First-principles data

r2SCAN meta-GGA run on NiAs-type RhBi (space group P63/mmc) finished: real part ε_1 of the complex permittivity for 633 nm light = -6.0, absorptive part ε_2 of the complex permittivity for 633 nm light = 13
r2SCAN meta-GGA run on Ga2Hf (space group I4_1/amd) finished: real part ε_1 of the complex permittivity for 633 nm light = 5.8, absorptive part ε_2 of the complex permittivity for 633 nm light = 24
r2SCAN meta-GGA run on ordered TaGa1.5Al0.5 (space group C2/m) finished: real part ε_1 of the complex permittivity for 633 nm light = 7.4, absorptive part ε_2 of the complex permittivity for 633 nm light = 25
r2SCAN meta-GGA run on NbPd5Pt6 (space group Immm) finished: real part ε_1 of the complex permittivity for 633 nm light = -14, absorptive part ε_2 of the complex permittivity for 633 nm light = 31
r2SCAN meta-GGA run on Ca2C2H (space group C2/c) finished: real part ε_1 of the complex permittivity for 633 nm light = 1.8, absorptive part ε_2 of the complex permittivity for 633 nm light = 2.2
r2SCAN meta-GGA run on PdPt2Te4 (space group C2/m) finished: real part ε_1 of the complex permittivity for 633 nm light = -11, absorptive part ε_2 of the complex permittivity for 633 nm light = 19
r2SCAN meta-GGA run on LaMnGa6 (space group P4/mmm) finished: real part ε_1 of the complex permittivity for 633 nm light = -2.2, absorptive part ε_2 of the complex permittivity for 633 nm light = 27
r2SCAN+rVV10 run on Ba3Bi2Sb2Zn2 (space group C2/m) finished: real part ε_1 of the complex permittivity for 633 nm light = 17, absorptive part ε_2 of the complex permittivity for 633 nm light = 12
r2SCAN meta-GGA run on AmCuSe2 (space group P3m1) finished: real part ε_1 of the complex permittivity for 633 nm light = 4.3, absorptive part ε_2 of the complex permittivity for 633 nm light = 3.8
r2SCAN meta-GGA run on Cu6PdZn (space group P-6m2) finished: real part ε_1 of the complex permittivity for 633 nm light = -14, absorptive part ε_2 of the complex permittivity for 633 nm light = 15
r2SCAN meta-GGA run on BaIn6Pt (space group P4/mmm) finished: real part ε_1 of the complex permittivity for 633 nm light = -1.8, absorptive part ε_2 of the complex permittivity for 633 nm light = 24
r2SCAN meta-GGA run on LaPd2PtSi (space group I4mm) finished: real part ε_1 of the complex permittivity for 633 nm light = 0.80, absorptive part ε_2 of the complex permittivity for 633 nm light = 19
r2SCAN meta-GGA run on MgHfIn2 (space group P4/mmm) finished: real part ε_1 of the complex permittivity for 633 nm light = 6.0, absorptive part ε_2 of the complex permittivity for 633 nm light = 30
r2SCAN meta-GGA run on CaLa2Mg5 (space group I4/mmm) finished: real part ε_1 of the complex permittivity for 633 nm light = -8.9, absorptive part ε_2 of the complex permittivity for 633 nm light = 20
r2SCAN meta-GGA run on LiNb2B6 (space group P6/mmm) finished: real part ε_1 of the complex permittivity for 633 nm light = 1.4, absorptive part ε_2 of the complex permittivity for 633 nm light = 22
r2SCAN meta-GGA run on Al8Ga3La3 (space group Immm) finished: real part ε_1 of the complex permittivity for 633 nm light = -7.2, absorptive part ε_2 of the complex permittivity for 633 nm light = 29
r2SCAN meta-GGA run on Rh4Ti (space group I4/m) finished: real part ε_1 of the complex permittivity for 633 nm light = -19, absorptive part ε_2 of the complex permittivity for 633 nm light = 46
r2SCAN meta-GGA run on GeMg4Rh2Si (space group P-6m2) finished: real part ε_1 of the complex permittivity for 633 nm light = 0.55, absorptive part ε_2 of the complex permittivity for 633 nm light = 16
r2SCAN meta-GGA run on Ag3GeSc2Se6 (space group C2/m) finished: real part ε_1 of the complex permittivity for 633 nm light = 11, absorptive part ε_2 of the complex permittivity for 633 nm light = 6.1
r2SCAN meta-GGA run on Lu2NiSn6 (space group Cmmm) finished: real part ε_1 of the complex permittivity for 633 nm light = -5.6, absorptive part ε_2 of the complex permittivity for 633 nm light = 25
r2SCAN meta-GGA run on LaAuZn2Al (space group Imm2) finished: real part ε_1 of the complex permittivity for 633 nm light = -5.0, absorptive part ε_2 of the complex permittivity for 633 nm light = 15
r2SCAN meta-GGA run on Ir2MnRh (space group P4/mmm) finished: real part ε_1 of the complex permittivity for 633 nm light = -17, absorptive part ε_2 of the complex permittivity for 633 nm light = 34
r2SCAN meta-GGA run on NP3S4Sc8 (space group R-3m) finished: real part ε_1 of the complex permittivity for 633 nm light = 4.2, absorptive part ε_2 of the complex permittivity for 633 nm light = 3.4
r2SCAN meta-GGA run on Ti4Mn3Co (space group P4/mmm) finished: real part ε_1 of the complex permittivity for 633 nm light = 7.8, absorptive part ε_2 of the complex permittivity for 633 nm light = 23
r2SCAN meta-GGA run on NiCu8Au2 (space group C2/m) finished: real part ε_1 of the complex permittivity for 633 nm light = -12, absorptive part ε_2 of the complex permittivity for 633 nm light = 13
r2SCAN meta-GGA run on AgBa2Pt3Zn4 (space group P-4m2) finished: real part ε_1 of the complex permittivity for 633 nm light = -7.1, absorptive part ε_2 of the complex permittivity for 633 nm light = 14
r2SCAN meta-GGA run on LaNiRhSi2 (space group P4/nmm) finished: real part ε_1 of the complex permittivity for 633 nm light = 3.6, absorptive part ε_2 of the complex permittivity for 633 nm light = 14
r2SCAN meta-GGA run on Ga4IrSc (space group Cmcm) finished: real part ε_1 of the complex permittivity for 633 nm light = -1.3, absorptive part ε_2 of the complex permittivity for 633 nm light = 25
r2SCAN meta-GGA run on ScFe3B2 (space group P6/mmm) finished: real part ε_1 of the complex permittivity for 633 nm light = -3.0, absorptive part ε_2 of the complex permittivity for 633 nm light = 20
r2SCAN meta-GGA run on Mg4PtSr (space group Pmma) finished: real part ε_1 of the complex permittivity for 633 nm light = -10, absorptive part ε_2 of the complex permittivity for 633 nm light = 12
r2SCAN meta-GGA run on Al2CaCu2 (space group P4/nmm) finished: real part ε_1 of the complex permittivity for 633 nm light = -15, absorptive part ε_2 of the complex permittivity for 633 nm light = 13
r2SCAN meta-GGA run on Fe4VZr (space group F-43m) finished: real part ε_1 of the complex permittivity for 633 nm light = -2.9, absorptive part ε_2 of the complex permittivity for 633 nm light = 28